crystal & space group & method & result \\
\hline
Mn₂PrBaO₅ & P4/mmm & r2SCAN+U & net moment without 4f moments 0.00 μB per formula unit \\
Ni₂₁Er₂B₆ & Fm3̄m & r²SCAN & net moment without 4f moments 1 μB per formula unit; magnetisation without 4f moments 0.040 T; spin polarisation at Fermi level percent without 4f moments -12 \\
FeTm₂C₄ & Ibam & r²SCAN & net moment without 4f moments 0.00 μB per formula unit \\